coesite (silicon dioxide) | r2SCAN meta-GGA | shear modulus: 62 GPa | Young's modulus: 156 GPa; vs expt.: shear modulus = 61.6 GPa (coesite, 298 K, isotropic aggregate), Young's modulus = 157.06 GPa (coesite, 298 K, isotropic aggregate average from single-crystal elastic constants)
ZrSeTe (P63mc, No. 186), 2D sheet, 2 layers | r²SCAN+D3(BJ) | cleavage energy: 0.34 J/m2
ZnTl2SiSe4 (I-42m) | DFT (PBEsol) | hole mass (harmonic mean over directions): 0.504 m_e | shear modulus (Hill average): 14.89 GPa | Young's modulus (Hill average): 38.85 GPa | elastic constant C11: 48.88 GPa | elastic constant C12: 22.16 GPa
Mg3Cu2In (P4/mmm, No. 123), +1.5% biaxial strain in the (001) plane | r2SCAN meta-GGA | lowest optical phonon at the zone centre (negative if imaginary): 64.91 cm⁻¹
Co3Al3Si (R-3m), (11-20) surface | r2SCAN meta-GGA | surface energy: 1.88 J/m2
Y9AlSi3S21 (R3, No. 146) | r2SCAN meta-GGA | mean electron mass: 0.98 m_e
Mg2Ag9Ga (P4/mmm) | r2SCAN meta-GGA | wavelength (dip in reflectance): 440 nm | reflectance (dip in reflectance): 53 %
FeB-type manganese monoboride | PBEsol+DMFT | largest lasting moment of a d shell in the paramagnet: 1.135 μB | largest instantaneous moment of a d shell: 2.172 μB | mass enhancement of the quasiparticles: 2.843
Fr5HCl4 (Immm, No. 71) | r²SCAN+rVV10 shifted to the HSE06 gap | onset of direct absorption at 1 per μm: 4.20 eV | calculated onset above band gap: 0.55 eV | onset of direct absorption at 10 per μm: 4.55 eV | direct absorption at 589 nm: 0.00 per μm | efficiency of an ideal solar cell 0.5 μm thick by direct absorption: 0.0 %
BiGaSbO6 (P-31c, No. 163) | r2SCAN meta-GGA | colour CIELAB (L*): 50 | colour CIELAB (a*): -10 | colour CIELAB (b*): 4 | colour CIELAB (C*): 10
Pnnm NiSb2(010) on Fm-3m K2Te(111), fit 2 | r²SCAN+rVV10 with HSE06 band edges (remark: this method failed a lab check: a barrier's change between two metals on one substrate) | electron barrier: 1.36 eV | hole barrier: 1.43 eV
Na5InO4 (Pmmn) | r²SCAN shifted to the HSE06 gap | refractive index at 589 nm (along a): 1.73 | refractive index at 589 nm (along b): 1.75 | refractive index at 589 nm (along c): 1.72
Ti3Mo3Ge2Si (P-62m, No. 189) | r2SCAN meta-GGA | superconducting gap: 2.6 meV | gap spread: 39 % | London penetration depth: 93 nm | coherence length: 9.7 nm | Sommerfeld coefficient with phonon enhancement: 38 mJ/(K² mol of formula units) | states of both spins at Fermi level: 0.84 per eV per atom
Sr2Ag3Sn6 (P-62m, No. 189) | r2SCAN meta-GGA | wavelength (dip in reflectance): 520 nm | reflectance (dip in reflectance): 56 %
quadruple perovskite CaCu3Mn4O12 (Im-3), (100) surface, ending in 2 O over 2 O and 4 Mn, from the bulk band edges | HSE06 hybrid DFT | surface ionization energy: 7.59 eV
NiTi4S8 (C2/m, No. 12) | HSE06 hybrid DFT | calculated band gap: 0.00 eV
neodymium tetraboride (NdB4) (P4/mbm, No. 127) | r2SCAN meta-GGA | bulk modulus: 180 GPa
AgBi(SO4)2 (R-3, No. 148), holes in the valence band | r²SCAN + SOC | highest power factor over relaxation time (300 K): 12 ×10¹⁰ W/(m K² s) | highest power factor over relaxation time (600 K): 12 ×10¹⁰ W/(m K² s) | highest power factor over relaxation time (900 K): 9.6 ×10¹⁰ W/(m K² s)
Pd8Zn2Bi (C2/m, No. 12) | r2SCAN meta-GGA | mean interband ε2 from 800 to 2500 nm: 47
CsTmS2 (R-3m, No. 166), sulfur-site phosphorus (PS) | HSE06 hybrid DFT (remark: further charges may be stable; 4f levels left out) | transition level above valence band (+3/+1): 0.62 eV | transition level below conduction band (+3/+1): 2.39 eV | transition level above valence band (+1/0): 1.10 eV | transition level below conduction band (+1/0): 1.91 eV | transition level above valence band (0/-1): 1.31 eV | transition level below conduction band (0/-1): 1.69 eV
AlGa2NAs2 (Imm2, No. 44), +2.25% uniaxial strain along [100], other dimensions held | DFT-LDA | calculated band gap: 0.00 eV
magnesium silicide (111)/titanium dioxide (112) [I41/amd] heterojunction | r²SCAN+rVV10 with HSE06 band edges | valence offset (film less substrate): 3.45 eV | conduction offset (film less substrate): 0.39 eV
Ag2CdSiTe4 (I-42m, No. 121) | PET-MAD-S 1.6+D3(BJ) (machine-learned potential) | lowest optical phonon at the zone centre (negative if imaginary): 30.85 cm⁻¹
calcite CaCO3 (R-3c) | r²SCAN+U, at the ground state's structure | estimated depth of Ce³⁺'s 5d level below the conduction band: 1.68 eV
ScWB4 (P6/mmm, No. 191) | r2SCAN meta-GGA | permittivity at 633 nm (ε1): -1.3 | permittivity at 633 nm (ε2): 21
Y6Rh2O (P21/c, No. 14) | r2SCAN meta-GGA | plasma frequency: 1.58 eV | rms Fermi velocity: 1.81 ×10⁵ m/s | resistivity times mean free path: 38.8 ×10⁻¹⁶ Ω m² | lowest plasma frequency: 1.38 eV | highest plasma frequency: 1.71 eV | resistivity times mean free path along best axis: 34.4 ×10⁻¹⁶ Ω m²
Fe6O7F5 (P1) | r²SCAN+U | nearest neighbours (Fe–O): 1.84 Å | nearest neighbours (Fe–F): 1.96 Å
Kr (P63/mmc), at 1 GPa | rVV10 | volume: 37.5 Å³/atom
Nb6VW2 (C2/m) | r2SCAN meta-GGA | energy of formation: 0.01 eV/atom
LuSeCl (Pmmn, No. 59) | r²SCAN+rVV10 shifted to the HSE06 gap | onset of direct absorption at 1 per μm: 4.04 eV | calculated onset above band gap: 0.97 eV | onset of direct absorption at 10 per μm: 4.13 eV | direct absorption at 589 nm: 0.00 per μm | efficiency of an ideal solar cell 0.5 μm thick by direct absorption: 0.1 %
La6IrO12 (R-3, No. 148) | r2SCAN meta-GGA | energy above hull: 0.0 meV/atom | cohesive energy: 6.54 eV/atom | density: 6.64 g/cm³ | formation energy with spin-orbit coupling: -3.138 eV/atom
In3Ga3NP4As (P1, No. 1) | HSE06 hybrid DFT | longest distance from Ga to its first shell of neighbours: 2.407 Å